DFT results

Within r²SCAN, cubic Li2InAl in F-43m, cubic is found to have a density of 3.65 g/cm³, an energy above competing phases of 12 meV/atom, a cohesive energy of 2.56 eV/atom and a states at Fermi level of 0.13 per eV per atom.
Hf3As4 in I-43d was studied in r²SCAN, where its density equals 10.40 g/cm³, its mean distance to the nearest neighbour equals 2.751 Å, its lattice constant a equals 8.109 Å and its mean distance from the As site to its 9 nearest neighbours equals 2.896 Å.
trigonal Cs6HgO2 in P-31m, trigonal was studied in rev-vdW-DF2, where its density equals 4.00 g/cm³, its energy above competing phases equals 37 meV/atom and its states at Fermi level equals 0.56 per eV per atom.
monoclinic Hf3Ti3C2N3 in Cm, monoclinic was studied in r²SCAN, where its density equals 9.44 g/cm³, its energy above competing phases equals 59 meV/atom, its cohesive energy equals 7.18 eV/atom and its states at Fermi level equals 0.31 per eV per atom.
Ca5Te4S in Immm was studied in r²SCAN, where its density equals 4.04 g/cm³, its energy above competing phases equals 41 meV/atom and its cohesive energy equals 4.24 eV/atom.
Within r²SCAN+rVV10, amorphous Ta–Te–O (14.8 at.% Ta, 16 at.% Te and 69.1 at.% O) (remark: a learned potential made the glass) is found to have a density of 6.457 g/cm³, a Young's modulus of 70.041 GPa, a mean coordination of the cations of 4.837, a mean bond length of 1.959 Å and a formation energy of -2.096 eV/atom.
Within r²SCAN+rVV10, rhombohedral HgGaSbTe in R3m, rhombohedral is found to have a density of 6.88 g/cm³ and a cohesive energy of 2.45 eV/atom.
Within r²SCAN, monoclinic Sr3CuN2 in C2/c, monoclinic is found to have a density of 4.47 g/cm³.
Mn2Ga2C in P63/mmc was studied in r²SCAN, where its density equals 6.89 g/cm³, its energy above competing phases equals 83 meV/atom, its cohesive energy equals 4.06 eV/atom and its states at Fermi level equals 0.37 per eV per atom.
Within r²SCAN, monoclinic ScCoBC in Pm, monoclinic (100% unlike-species pairs, Pm ordering) is found to have a density of 4.775 g/cm³, a mean distance to the nearest neighbour of 1.823 Å, a lattice constant a of 4.601 Å, a lattice constant b of 3.340 Å, a lattice constant c of 17.21 Å and a β of the conventional cell of 90.91 °.
orthorhombic BaBi2Nb2O9 in Fmm2, orthorhombic was studied in HSE06, where its density equals 7.26 g/cm³ and its energy above competing phases equals 2 meV/atom.
Zr6FeSe2 in P-62m was studied in r²SCAN, where its density equals 7.258 g/cm³, its mean distance to the nearest neighbour equals 2.736 Å, its lattice constant a equals 7.547 Å, its lattice constant c equals 3.530 Å and its mean distance from Zr to its 2 nearest neighbours equals 2.718 Å.
Within r²SCAN+U, spinel ZnCo2O4 is found to have a density of 6.25 g/cm³ and an energy above competing phases of -47 meV/atom.
MnGa2Se4 in I-4 was studied in r²SCAN+rVV10, where its density equals 4.91 g/cm³, its energy above competing phases equals -10 meV/atom and its cohesive energy equals 3.68 eV/atom.
amorphous Si94Sc6 oxide was studied in a learned potential, where its density equals 2.231 g/cm³, its number density equals 65.833 atoms/nm³ and its mean coordination of the cations equals 4.048.
Within r²SCAN, rhombohedral Hg3Mn4S3Te4 in R3m, rhombohedral is found to have a density of 5.803 g/cm³, a mean distance to the nearest neighbour of 2.602 Å, a lattice constant a of 4.353 Å, a lattice constant c of 74.72 Å and a mean distance from the Mn site to its 4 nearest neighbours of 2.632 Å.